Calculations on vacancy-ordered double perovskite rubidium hexachlorotellurate with r2SCAN+rVV10 yield a mean Bader charge on rubidium atoms of 0.89 e, a mean Bader charge on tellurium atoms of 1.82 e and a mean Bader charge on chlorine atoms of -0.60 e.